RPBE predicts that trigonal SrGe2 has a cell volume V of 80.94 Å³, a number of atoms in the cell of 3 and a volume per atom of 26.98 Å³. PBEsol predicts that CsLiCdS2 (P3m1) has a volume of the unit cell of 126.6 Å³ and a number of atoms in the cell of 5. r²SCAN predicts that Al4CuNi2 (R3m) has a conventional cell volume (hexagonal axes) of 278.0 Å³ and a number of atoms in the cell of 21. PBEsol predicts that ScSbSe (P4/nmm) has a conventional cell volume (Z = 2) of 139.1 Å³. PBEsol predicts that Mg2ZrGeO6 (R3) has a conventional cell volume (hexagonal axes) of 315.8 Å³ and a number of formula units Z of 3. PBEsol gives Co4AgZn5 (C2221) a conventional cell volume (40 atoms) of 498.4 Å³ and a volume per atom of 12.46 Å³. PBEsol predicts that ZnBeGe2N4 (I-4) has a conventional cell volume (Z = 2) of 163.4 Å³. PBEsol gives Tl9ScLa2 (P-3m1) a unit cell volume (Z = 1) of 317.3 Å³ and a volume per atom of 26.44 Å³. r²SCAN gives Th3Li2Si3H (P-62m) a unit cell volume (Z = 1) of 188.1 Å³. MACE-MPA-0 (machine-learned potential) predicts that RbHgBiBr6 (P312) has a unit cell volume of 379.7 Å³, a number of formula units Z of 1 and a volume per atom of 42.19 Å³. r2SCAN+rVV10 gives Si3O4N2H2 (C2/c) a volume of the unit cell (44 atoms) of 480.9 Å³. PBE gives CoO (P42/mmc) a volume of the conventional unit cell (Z = 2) of 38.97 Å³.